DFT results

CoAg3C6N6 (P-31m) / DFT-r2SCAN / unit-cell volume (Z = 1): 284.5 Å³
Co4Ga3Ge (R3) / DFT-r2SCAN / volume of the unit cell (hexagonal axes, Z = 3): 292.3 Å³